Computed values

compound & symmetry & case & functional & remark & result & lab value \\
\hline
AgCd2AlO4 & I-42m, #121 & - & r2SCAN & signs depend on the cell's orientation & piezoelectric strain coefficient (d14) -25.8 pC/N; piezoelectric strain coefficient (d36) -18.7 pC/N & - \\
SrMnO(BO3) & Pnma, #62 & - & r2SCAN+U & - & bulk over shear modulus 2.22; longitudinal sound speed 6.48 km/s; transverse sound speed 3.44 km/s; mean sound speed 3.84 km/s; Debye temperature 502 K; minimum lattice thermal conductivity 1.4 W/(m K) & - \\
Ta2C (10-10) covered by Nb2C (100) & - & - & r2SCAN+rVV10 & - & work of separation 7.87 J/m²; shortest distance across 2.18 Å; contact potential -0.386 eV & - \\
8H-SiC & P63mc & +1% biaxial strain in the (0001) plane & TASK & - & theoretical band gap 2.4 eV & unstrained SiC (8H, P63mc): band gap 2.86 eV (indirect, exciton gap) \\
Zr (0001) contact to AgYTe2 (100) & - & - & r2SCAN+rVV10 with HSE06 band edges & this method failed a lab check: a barrier's change between two metals on one substrate & electron barrier 0.92 eV; hole barrier 0.51 eV & - \\
SrGeOS & Pbcm, #57 & - & r2SCAN shifted to the HSE06 gap & - & onset of direct absorption at 1 per μm 3.45 eV; theoretical onset above band gap 0.40 eV; onset of direct absorption at 10 per μm 3.92 eV; direct absorption at 589 nm 0.00 per μm; efficiency of an ideal solar cell 0.5 μm thick by direct absorption 1.4 % & - \\
Sr5Ga6O14 & P21/c & Li on Sr's site, site 4e at 0.16 0.09 0.47 & r2SCAN with HSE06 band edges & further charges may be stable & transition level above valence band (0/-1) 1.35 eV; transition level below conduction band (0/-1) 3.41 eV & - \\
GdAl & Cmcm, #63 & - & r2SCAN & - & field gradient Vzz (Gd) -8.99 ×10²¹ V/m²; field gradient's asymmetry (Gd) 0.92; quadrupole coupling size (Gd) 276 MHz; highest NQR line (Gd) 156 MHz & - \\